Calculated properties

1. CsCuO2 (Cmcm), at a temperature of 300 K: r²SCAN force from third-order IFCs as % of that from second-order IFCs at classical thermal displacements 17, four-phonon scattering as a percentage of all scattering of heat-carrying phonons 18, percent of lattice heat conduction due to interband phonon tunneling 6
2. AuSiAs (C2), at a temperature of 300 K: r²SCAN force from third-order IFCs as % of that from second-order IFCs at classical thermal displacements 15, four-phonon scattering as a percentage of all scattering of heat-carrying phonons 9, percent of lattice heat conduction due to interband phonon tunneling 0.00
3. CdIn2Se4 (P-42m), at a temperature of 600 K: r²SCAN+rVV10 force from third-order IFCs as % of that from second-order IFCs at classical thermal displacements 29, four-phonon scattering as a percentage of all scattering of heat-carrying phonons 28, percent of lattice heat conduction due to interband phonon tunneling 6
4. BaSbSe2F (P-1), at a temperature of 300 K: r²SCAN+rVV10 force from third-order IFCs as % of that from second-order IFCs at classical thermal displacements 23, four-phonon scattering as a percentage of all scattering of heat-carrying phonons 16, percent of lattice heat conduction due to interband phonon tunneling 13
5. β-TcCl3, at a temperature of 600 K: r²SCAN+rVV10 force from third-order IFCs as % of that from second-order IFCs at classical thermal displacements 23, four-phonon scattering as a percentage of all scattering of heat-carrying phonons 10, percent of lattice heat conduction due to interband phonon tunneling 4
6. BaCaVO(PO4)2 (P21/c), at 600 K: r²SCAN+U force from third-order IFCs as % of that from second-order IFCs at classical thermal displacements 20, four-phonon scattering as a percentage of all scattering of heat-carrying phonons 16, percent of lattice heat conduction due to interband phonon tunneling 57
7. ordered Ba0.25Ca0.75Se (P63/mmc), at a temperature of 600 K: r²SCAN+rVV10 force from third-order IFCs as % of that from second-order IFCs at classical thermal displacements 26, four-phonon scattering as a percentage of all scattering of heat-carrying phonons 15, percent of lattice heat conduction due to interband phonon tunneling 11
8. BaYCuTe3 (Cmcm), at 300 K: r²SCAN+rVV10 force from third-order IFCs as % of that from second-order IFCs at classical thermal displacements 22, four-phonon scattering as a percentage of all scattering of heat-carrying phonons 13, percent of lattice heat conduction due to interband phonon tunneling 9
9. Ba2MgSe3 (Pnma), at a temperature of 300 K: r²SCAN+rVV10 force from third-order IFCs as % of that from second-order IFCs at classical thermal displacements 20, four-phonon scattering as a percentage of all scattering of heat-carrying phonons 8, percent of lattice heat conduction due to interband phonon tunneling 7
10. Fe3TeO8 (P2), at 600 K: r²SCAN+U force from third-order IFCs as % of that from second-order IFCs at classical thermal displacements 20, four-phonon scattering as a percentage of all scattering of heat-carrying phonons 5, percent of lattice heat conduction due to interband phonon tunneling 11
11. CsCeCuS3 (Cmcm), at a temperature of 300 K: r²SCAN+rVV10 force from third-order IFCs as % of that from second-order IFCs at classical thermal displacements 20, four-phonon scattering as a percentage of all scattering of heat-carrying phonons 14, percent of lattice heat conduction due to interband phonon tunneling 5
12. L10 FeNi (P4/mmm), at a temperature of 600 K: r²SCAN force from third-order IFCs as % of that from second-order IFCs at classical thermal displacements 18, four-phonon scattering as a percentage of all scattering of heat-carrying phonons 19, percent of lattice heat conduction due to interband phonon tunneling 1
13. Cu3AsSe3S (Cm), at 300 K: r²SCAN force from third-order IFCs as % of that from second-order IFCs at classical thermal displacements 25, four-phonon scattering as a percentage of all scattering of heat-carrying phonons 12, percent of lattice heat conduction due to interband phonon tunneling 3
14. Zn3As2O6 (P21/c), at 300 K: r²SCAN force from third-order IFCs as % of that from second-order IFCs at classical thermal displacements 17, four-phonon scattering as a percentage of all scattering of heat-carrying phonons 25, percent of lattice heat conduction due to interband phonon tunneling 20
15. gamma-Co2SiO4, at a temperature of 300 K: r²SCAN+U force from third-order IFCs as % of that from second-order IFCs at classical thermal displacements 15, four-phonon scattering as a percentage of all scattering of heat-carrying phonons 5, percent of lattice heat conduction due to interband phonon tunneling 3
16. Ag3(AsO4)2 (P21/c), at 300 K: r²SCAN force from third-order IFCs as % of that from second-order IFCs at classical thermal displacements 19, four-phonon scattering as a percentage of all scattering of heat-carrying phonons 26, percent of lattice heat conduction due to interband phonon tunneling 23
17. half-Heusler ZrCoSb (F-43m), at 300 K: r²SCAN force from third-order IFCs as % of that from second-order IFCs at classical thermal displacements 12, four-phonon scattering as a percentage of all scattering of heat-carrying phonons 5, percent of lattice heat conduction due to interband phonon tunneling 0.00
18. MnSnO4 (I-4m2), at 300 K: r²SCAN+U force from third-order IFCs as % of that from second-order IFCs at classical thermal displacements 14, four-phonon scattering as a percentage of all scattering of heat-carrying phonons 8, percent of lattice heat conduction due to interband phonon tunneling 2
19. åkermanite-type Ba2CoGe2O7, at a temperature of 600 K: r²SCAN+U force from third-order IFCs as % of that from second-order IFCs at classical thermal displacements 24, four-phonon scattering as a percentage of all scattering of heat-carrying phonons 21, percent of lattice heat conduction due to interband phonon tunneling 35
20. Th3Sb4 (I-43d), at a temperature of 600 K: r²SCAN+rVV10 force from third-order IFCs as % of that from second-order IFCs at classical thermal displacements 22, four-phonon scattering as a percentage of all scattering of heat-carrying phonons 9, percent of lattice heat conduction due to interband phonon tunneling 13
21. HfNCl (R-3m), at 300 K: r²SCAN+rVV10 force from third-order IFCs as % of that from second-order IFCs at classical thermal displacements 12, four-phonon scattering as a percentage of all scattering of heat-carrying phonons 5, percent of lattice heat conduction due to interband phonon tunneling 1
22. o-P2O5, at a temperature of 600 K: r²SCAN force from third-order IFCs as % of that from second-order IFCs at classical thermal displacements 19
23. SrCaMgAsP (Cmc21), at a temperature of 600 K: r²SCAN+rVV10 force from third-order IFCs as % of that from second-order IFCs at classical thermal displacements 25, four-phonon scattering as a percentage of all scattering of heat-carrying phonons 8, percent of lattice heat conduction due to interband phonon tunneling 11
24. CaAl2S4 (Pnma), at a temperature of 300 K: r²SCAN force from third-order IFCs as % of that from second-order IFCs at classical thermal displacements 17, four-phonon scattering as a percentage of all scattering of heat-carrying phonons 5, percent of lattice heat conduction due to interband phonon tunneling 10